First-principles data

| formula | space group | system | method | remark | 300 K emission peak width (FWHM) for capture of a VBM hole by the -3 charge state [eV] |
|---|---|---|---|---|---|
| tetragonal TiBaO3 | P4mm, #99 | copper substitutional on titanium | HSE06 | further charges may be stable; By its imaginary polar vibration the perfect crystal would distort at 0 K, and these numbers are for the undistorted form | 0.66 |